crystal  symmetry  functional  remark  energy of the lowest plasmon for the best-conducting or the mean polarisation [eV]
Lu3AsSeS  No. 44  r2SCAN+rVV10, for the best-conducting or the mean polarisation  -  2.06
LaBiSb  No. 64  r2SCAN+rVV10, for the best-conducting or the mean polarisation  above a zero of ε1 at 1.98 eV that is too damped to count  13.93